First-principles data

At the r²SCAN+U level, LiNiO2 (C2/m) shows a mean on site force constant (Li) of 49 N/m, a mean on site force constant (Ni) of 406 N/m and a mean on site force constant (O) of 200 N/m.
According to phonons alone in PBEsol, at 300 K, hexagonal B1 Be1 Ta1 (P6_3/mmc) has a mean free path of electrons at 300 K of 40.4 nm.
According to r²SCAN+rVV10, amorphous Hf92Al8 oxynitride with 27% N (remark: a learned potential made the glass) has a harmonic heat capacity (500 K) of 0.313 J/(g K) and a harmonic heat capacity (600 K) of 0.324 J/(g K).
According to r²SCAN+rVV10, orthorhombic V2MoO8(010) on a monoclinic PbTi3O7(100) substrate has a work of separation of 1.00 J/m², a shortest distance across of 1.85 Å and an interface dipole of 1.32 eV.